Computed values

| Compound | Symmetry | Functional | Result |
|---|---|---|---|
| CoLa6Pb2 | Amm2, #38 | r2SCAN | unit-cell volume (18 atoms) 574.4 Å³ |
| AlFe2 | P-3m1, #164 | r2SCAN | unit-cell volume (Z = 1) 36.96 Å³ |